| crystal | symmetry | method | result |
|---|---|---|---|
| cubic Ni2Si | Fm-3m | PBEsol | unit cell volume (Z = 4) 144.9 Å³ |
| monoclinic AlGaIn2P4 | Pm | PET-OMat-S (machine-learned potential) | unit cell volume 187.8 Å³; number of atoms in the cell 8 |
| Nb4BCS2 | P-3m1 | SevenNet-0 (machine-learned potential) | unit cell volume (8 atoms) 112.7 Å³ |
| tetragonal RhSc3Zn2 | P4/mmm | HISS+SOC | unit cell volume 107.6 Å³; number of formula units Z 1 |
| orthorhombic AgCl4NaPb | Imma | r2SCAN+rVV10 | unit cell volume 757.1 Å³; number of formula units Z 4 |
| monoclinic Al4GaInN6 | Cm | PBEsol | unit cell volume 273.1 Å³; number of formula units Z 2 |
| La2GeSi | Pmc21 | vdW-DF3-opt2 | unit cell volume 206.9 Å³; number of formula units Z 2; volume per atom 25.87 Å³ |
| rock-salt CTi | - | MEAM (force field) | unit cell volume (8 atoms) 86.35 Å³ |
| tetragonal Au2CdSe4Si | I-42m | LDA | unit cell volume 386.7 Å³; number of atoms in the cell 16; volume per atom 24.17 Å³ |
| hexagonal CuSrZn | P-6m2 | r2SCAN | unit cell volume (3 atoms) 70.92 Å³ |
| Pd3Al | Immm | r2SCAN-L | unit cell volume 118.5 Å³; number of formula units Z 2; volume per atom 14.82 Å³ |
| monoclinic BrKO2Se | P21/m | SevenNet-0 (machine-learned potential) | unit cell volume 256.6 Å³; number of atoms in the cell 10 |
| tetragonal Ba2Ga4Li3Pd | P-4m2 | HSE12s | unit cell volume 236.6 Å³; number of formula units Z 1 |
| PdTi2Se4 | C2/m | r2SCAN+rVV10 | unit cell volume (14 atoms) 275.9 Å³; volume per atom 19.71 Å³ |
| In2Sn2S5 | P21/m | r2SCAN+rVV10 | unit cell volume (Z = 2) 427.7 Å³ |
| cubic MgO6Sr2W | - | r2SCAN | unit cell volume 494.4 Å³; number of formula units Z 4 |
| orthorhombic FH2KNa2 | Amm2 | MS0 | unit cell volume (Z = 4) 382.7 Å³ |
| tetragonal ordered Ga1.5Al0.5O3 | I41/amd | HSE06 | unit cell volume (80 atoms) 830.4 Å³; volume per atom 10.38 Å³ |
| cubic AgC4GaN4 | P-43m | WC | unit cell volume 230.3 Å³; number of formula units Z 1 |
| tetragonal AlGaSb2 | P-4m2 | LDA | unit cell volume 113.3 Å³; number of formula units Z 1; volume per atom 28.33 Å³ |
| RhAg2Zn5 | I4/mmm | r2SCAN | unit cell volume 232.0 Å³; number of atoms in the cell 16 |
| scheelite-type CaMoO4 | I41/a | vdW-DF2 | unit cell volume (24 atoms) 333.4 Å³ |
| orthorhombic GeLa2Zn3 | Pmm2 | SOGGA11 | unit cell volume (6 atoms) 147.8 Å³ |
| monoclinic Mg5NiO6 | C2/m | HSE06 | unit cell volume (Z = 2) 221.4 Å³ |